First-principles data

wurtzite gallium mononitride [P63mc, no. 186], defect pair of Fe on the Ga site and an interstitial Be atom | r2SCAN | binding energy E_b (positive = bound) for (Fe_Ga–Be_i) (q = +2) formed from Fe_Ga (q = 0) + Be_i (q = +2): 0.20 eV | binding energy E_b (positive = bound) for (Fe_Ga–Be_i) (q = +1) formed from Fe_Ga (q = -1) + Be_i (q = +2): 1.83 eV
sinoite (disilicon dinitride oxide), defect pair of F on the O site and a missing Si atom | HSE06 (remark: the host may rearrange around v_Si(-2); v_Si can rearrange into a lower defect) | binding energy E_b (positive = bound) for (F_O–v_Si) (q = -1) formed from F_O (q = +1) + v_Si (q = -2): 3.75 eV
θ-Al2O3 [C2/m], Ga on Al's site next to Mg on Al's site | HSE06 | binding energy E_b (positive = bound) for (Ga_Al–Mg_Al) (q = +1) formed from Ga_Al (q = 0) + Mg_Al (q = +1): -0.01 eV | binding energy E_b (positive = bound) for (Ga_Al–Mg_Al) (q = 0) formed from Ga_Al (q = 0) + Mg_Al (q = 0): -0.01 eV | binding energy E_b (positive = bound) for (Ga_Al–Mg_Al) (q = -1) formed from Ga_Al (q = 0) + Mg_Al (q = -1): -0.01 eV
ZrSiO4 [I41/amd], N on O's site next to N on O's site | PBE0 | binding energy E_b (positive = bound) for (N_O–N_O) (q = +1) formed from N_O (q = 0) + N_O (q = +1): 2.50 eV | binding energy E_b (positive = bound) for (N_O–N_O) (q = 0) formed from N_O (q = 0) + N_O (q = 0): 1.41 eV | binding energy E_b (positive = bound) for (N_O–N_O) (q = -2) formed from N_O (q = -1) + N_O (q = -1): -0.34 eV
2H-MoS2 [P63/mmc], Cl on S's site next to O on S's site | r2SCAN | binding energy E_b (positive = bound) for (Cl_S–O_S) (q = +1) formed from Cl_S (q = +1) + O_S (q = 0): 0.10 eV | binding energy E_b (positive = bound) for (Cl_S–O_S) (q = 0) formed from Cl_S (q = 0) + O_S (q = 0): 0.16 eV
periclase (magnesium monoxide), defect pair of Ga on the Mg site and Li on the Mg site | HSE06 | binding energy E_b (positive = bound) for (Ga_Mg–Li_Mg) (q = +1) formed from Ga_Mg (q = +1) + Li_Mg (q = 0): 0.13 eV | binding energy E_b (positive = bound) for (Ga_Mg–Li_Mg) (q = 0) formed from Ga_Mg (q = +1) + Li_Mg (q = -1): 0.46 eV | binding energy E_b (positive = bound) for (Ga_Mg–Li_Mg) (q = -2) formed from Ga_Mg (q = -1) + Li_Mg (q = -1): -0.37 eV
3C-SiC [F-43m], P on Si's site next to a vacancy of Si | r2SCAN (remark: P_Si–v_Si can rearrange into a lower defect; v_Si can rearrange into a lower defect) | binding energy E_b (positive = bound) for (P_Si–v_Si) (q = 0) formed from P_Si (q = +1) + v_Si (q = -1): 0.58 eV
orthorhombic hafnium dioxide [Pca21, no. 29], defect pair of Al on the Hf site and Al on the Hf site | r2SCAN (remark: the host may rearrange around Al_Hf–Al_Hf(0)) | binding energy E_b (positive = bound) for (Al_Hf–Al_Hf) (q = 0) formed from Al_Hf (q = 0) + Al_Hf (q = 0): 1.00 eV
hafnium zirconate [Pc, no. 7], defect pair of F on the O site and Sc on the Hf site, long-range-ordered alloy | PBE0 | binding energy E_b (positive = bound) for (F_O–Sc_Hf) (q = +1) formed from F_O (q = +1) + Sc_Hf (q = 0): 0.23 eV | binding energy E_b (positive = bound) for (F_O–Sc_Hf) (q = 0) formed from F_O (q = +1) + Sc_Hf (q = -1): 0.47 eV
fluorite calcium difluoride, defect pair of Y on the Ca site and Y on the Ca site | PBE0 (remark: the host may rearrange around Y_Ca–Y_Ca(0); the host may rearrange around Y_Ca(-1)) | binding energy E_b (positive = bound) for (Y_Ca–Y_Ca) (q = 0) formed from Y_Ca (q = -1) + Y_Ca (q = +1): 0.96 eV
rhombohedral lanthanum aluminum oxide [R-3c, no. 167], defect pair of Mg on the Al site and a missing Al atom | r2SCAN (remark: the host may rearrange around v_Al(-1); a level of Mg_Al–v_Al may be missing) | binding energy E_b (positive = bound) for (Mg_Al–v_Al) (q = -2) formed from Mg_Al (q = -1) + v_Al (q = -1): 0.23 eV
α-quartz silicon(IV) oxide [P3221, no. 154], defect pair of an interstitial H atom and an interstitial H atom | HSE06 (remark: H_i–H_i(+2) is lower with its parts further apart) | binding energy E_b (positive = bound) for Fermi level at the valence band maximum: -1.15 eV